First-principles data

NiV11O18 [P1]
functional: r²SCAN+U
mean Bader effective charge Q_B of Ni: 1.31 e
mean Bader effective charge Q_B of V: 1.97 e
mean Bader effective charge Q_B of O: -1.28 e

triclinic GaV2O5 [P-1]
functional: r²SCAN+U
rate of change of the band gap with pressure: -9.8 meV/GPa
theoretical ∂E_g/∂(ln V): 2.04 eV
theoretical a_V (lowest direct gap): 1.99 eV
fractional change in magnetic moment per fractional change in volume: 0.26
bulk modulus of elasticity: 209 GPa

1L SnS in contact with Pd (111)
functional: r²SCAN+rVV10 with HSE06 band edges
remark: this method failed a lab check: a barrier's change between two contacts, against spectra
barrier height Φ_Bn: 0.964 eV
barrier height Φ_Bp: 1.17 eV

L12 AuCu3 [Pm-3m], Ge substituting for Au, 1 in 8
functional: HSE06
remark: doubtful: it includes the strain energy of another functional's geometry
ΔE_sub: 0.39 eV

monoclinic Sn3P4 [C2/m]
functional: r2SCAN
formation energy: 0.04 eV atom⁻¹

tetragonal AlTa2O6 (001) [P4_2/mnm], top layer half a plane of AlO2, then TaO2, from the bulk band edges
functional: r2SCAN
surface ionization potential (IP): 3.66 eV

monoclinic GeBiSbTe4 [Cm], (100)-plane biaxial strain: -1.2%
functional: HSE06
theoretical lowest direct bandgap: 0.508 eV
lab value: unstrained GeBiSbTe4 (trigonal, R-3m): band gap 0.2 eV

trigonal Mn2Te3 [P-31c], double counting: fixed, kelvin: 600
functional: r²SCAN+DMFT at 600 K with a fixed double counting
magnetic-ion contribution to the states at the poorer edge of the DMFT gap (0 if there is no gap or a wide band sets it): 0.00 %

ZnHg4Te5 [R3m]
functional: r2SCAN
formation energy: -0.26 eV atom⁻¹

LaMn3Ga4O12 [Im-3]
functional: r²SCAN+U
highest NQR transition frequency for O: 1.19 MHz

tetragonal TiIr4Zn2Sn [P4/mmm]
functional: r2SCAN
CIELAB lightness L*: 78
a* value: -2
CIELAB b*: 1
metric chroma C*_ab: 2

tetragonal Na2Mg3Pb2 [P-42c]
functional: r2SCAN
formation energy: -0.21 eV atom⁻¹

hexagonal CoGe [P6/mmm]
functional: MACE-MPA-0 (machine-learned potential)
lowest optical phonon frequency at Γ (imaginary shown as negative): 44.05 cm^-1

chalcopyrite Ga2AsP
functional: HSE06
ε_inf: 9.79
refractive index: 3.13
optical birefringence: 0.000
sub-bandgap reflectance: 0.266
optical polarizability: 15.3 Å³ per formula unit

rhombohedral ZnSn2Bi [R3m]
functional: r²SCAN+rVV10
λ_dip (reflectance): 500 nm
reflectance at the local minimum of the reflection spectrum: 68 %

EuTl3 [Pm-3m]
functional: r2SCAN
shear modulus: 16.5 GPa
Young's modulus of elasticity: 43.3 GPa
ν: 0.31
mass per unit volume: 11.1 g cm⁻³
bulk modulus of elasticity: 37.7 GPa
universal anisotropic index: 0.41